DFT results

MgScTi (#107) by r²SCAN → lowest zone-center optical phonon frequency (negative if imaginary) 197.9 1/cm, ab-plane electron-phonon resistivity at 300 K 22.19 micro-ohm cm, c-axis electron-phonon resistivity at 300 K 61.70 micro-ohm cm, EPC constant λ 0.209, electron mean free path λ (300 K) 10.35 nm
Li2NiCoF6 (R3) by r²SCAN+U → computed Eg 4.0 eV